r²SCAN gives Na5Nd4Ge4O16F (space group I-4) a nearest neighbours (Ge–O) of 1.74 Å, a nearest neighbours (Nd–O) of 2.34 Å, a nearest neighbours (Na–O) of 2.36 Å and a nearest neighbours (Nd–F) of 2.60 Å. r²SCAN gives Au6Sn2Sb (space group C2/m) a nearest neighbours (Au–Au) of 2.80 Å, a nearest neighbours (Au–Sn) of 2.80 Å and a nearest neighbours (Au–Sb) of 2.84 Å. r²SCAN+rVV10 gives Ba7Ga4Sb9 (space group Pmmn) a nearest neighbours (Ga–Sb) of 2.62 Å, a nearest neighbours (Ba–Ga) of 3.32 Å and a nearest neighbours (Ba–Sb) of 3.33 Å. r²SCAN+rVV10 gives C26H30Cl2F2N4O2Pd (space group P-1) a nearest neighbours (N–H) of 1.01 Å, a nearest neighbours (H–C) of 1.08 Å, a nearest neighbours (C–O) of 1.22 Å, a nearest neighbours (N–C) of 1.29 Å, a nearest neighbours (C–F) of 1.35 Å and a nearest neighbours (C–C) of 1.38 Å. r²SCAN predicts that Li3Tl3PtO8 (space group R-3m) has a nearest neighbours (Pt–O) of 2.01 Å, a nearest neighbours (Li–O) of 2.24 Å and a nearest neighbours (Tl–O) of 2.27 Å. r²SCAN+rVV10 predicts that RbGdAgTe3 (space group Cmcm) has a nearest neighbours (Ag–Te) of 2.76 Å, a nearest neighbours (Gd–Te) of 3.10 Å and a nearest neighbours (Rb–Te) of 3.65 Å. r²SCAN predicts that La2FeIn8 (space group P4/mmm) has a nearest neighbours (Fe–In) of 2.79 Å, a nearest neighbours (In–In) of 2.93 Å and a nearest neighbours (La–In) of 3.34 Å. r²SCAN+rVV10 gives RbSnBrF2 (space group P21/m) a nearest neighbours (Sn–F) of 2.02 Å, a nearest neighbours (Rb–F) of 2.77 Å and a nearest neighbours (Sn–Br) of 2.93 Å. r²SCAN predicts that CaU2Si2O10(OH)2·5H2O (space group P21) has a nearest neighbours (H–O) of 0.97 Å, a nearest neighbours (Si–O) of 1.61 Å, a nearest neighbours (U–O) of 1.82 Å and a nearest neighbours (Ca–O) of 2.37 Å. r²SCAN+rVV10 gives InF4 (space group C2/m) a nearest neighbours (F–F) of 1.40 Å and a nearest neighbours (In–F) of 2.09 Å. r²SCAN gives Ti6CrCo5 (space group Cmmm) a nearest neighbours (Ti–Cr) of 2.56 Å and a nearest neighbours (Ti–Co) of 2.57 Å. r²SCAN predicts that KNa2ZnF5 (space group Immm) has a nearest neighbours (Zn–F) of 1.96 Å, a nearest neighbours (Na–F) of 2.23 Å and a nearest neighbours (K–F) of 2.88 Å. r²SCAN+rVV10 predicts that thorium diselenide (ThSe2) (space group Pnma) has a nearest neighbours (Th–Se) of 2.93 Å. r²SCAN gives HfZrNb2Sn2 (space group I4mm) a nearest neighbours (Nb–Nb) of 2.86 Å, a nearest neighbours (Hf–Sn) of 2.91 Å and a nearest neighbours (Zr–Sn) of 2.91 Å. r²SCAN predicts that BaMgAu2Al2 (space group P-3m1) has a nearest neighbours (Au–Al) of 2.60 Å, a nearest neighbours (Mg–Al) of 2.94 Å and a nearest neighbours (Ba–Au) of 3.65 Å. r²SCAN+rVV10 predicts that plutonium tetrachloride (PuCl4) (space group Cmmm) has a nearest neighbours (Pu–Cl) of 2.50 Å.